Simulation summary

HSE06 predicts that Sr2CdPSb (Cmc21) has a unit-cell volume (Z = 4) of 608.8 Å³.